Crystal & Space group & System & Theory & B0 [GPa] \\
\hline
AlBN2 & No. 160 & +0.8% (0001) biaxial strain & DFT-PBEsol & 240 \\